| formula | space group | method | result |
|---|---|---|---|
| La₂PdPt₃Al₄ | P4̄m2, tetragonal | r²SCAN | unit cell volume (Z = 1) 195.3 Å³ |
| MgGa₂S₂Se₂ | P1, triclinic | PET-OMAD-S (machine-learned potential) | unit cell volume 163.3 Å³; number of formula units Z 1 |
| Mn₃Re₂O₁₀ | R3̄m, rhombohedral | r2SCAN+rVV10 | unit cell volume (hexagonal axes, 45 atoms) 721.4 Å³; volume per atom 16.03 Å³ |
| Cs2TeO2F4 | C2/m | GGA-PBEsol | unit cell volume 347.0 Å³; number of formula units Z 2; volume per atom 19.28 Å³ |
| CsNaMg₂As₂ | P4mm, tetragonal | PET-MAD-S 1.6 (machine-learned potential) | unit cell volume (6 atoms) 173.0 Å³ |
| NaKHCl | I-4m2 | GGA-PBEsol | unit cell volume 369.3 Å³; number of formula units Z 4 |
| BaIrCl₆ | R3̄m, rhombohedral | GGA-PBEsol | unit cell volume (hexagonal axes) 588.5 Å³; number of formula units Z 3; volume per atom 24.52 Å³ |
| CsRb₂(BH₄)₃ | Imm2, orthorhombic | PBE0 | unit cell volume 624.2 Å³; number of formula units Z 2; volume per atom 17.34 Å³ |
| Cu₃Mg₂CdSb₄ | P4̄2m, tetragonal | PET-OMat-S (machine-learned potential) | unit cell volume (10 atoms) 251.4 Å³ |
| LaGdFe₂O₆ | Pmn2₁, orthorhombic | r2SCAN+U | unit cell volume 238.2 Å³; number of formula units Z 2; volume per atom 11.91 Å³ |
| orthorhombic CsPbBr₃ | - | GGA-PBE | unit cell volume 808.6 Å³; number of atoms in the cell 20; volume per atom 40.43 Å³ |
| Ti2AlC | R-3m | HSE | unit cell volume (hexagonal axes, 12 atoms) 165.3 Å³; volume per atom 13.77 Å³ |
| GaAl₂B₂N₅ | Imm2, orthorhombic | PET-MAD-S 1.6 (machine-learned potential) | unit cell volume (Z = 2) 171.5 Å³ |
| Mg₂ScN | R3̄m, rhombohedral | BEEF-vdW | unit cell volume (hexagonal axes, Z = 3) 212.7 Å³; volume per atom 17.73 Å³ |
| NaZnP | R3m, rhombohedral | r2SCAN+rVV10 | unit cell volume (hexagonal axes) 194.2 Å³; number of formula units Z 3 |
| AuCo₅Sn₆ | P3̄m1, trigonal | r²SCAN | unit cell volume 215.8 Å³; number of formula units Z 1 |